First-principles data

- GaAl2PAs2 in Imm2: GGA-PBEsol d_max from As to its first coordination shell 2.459 Å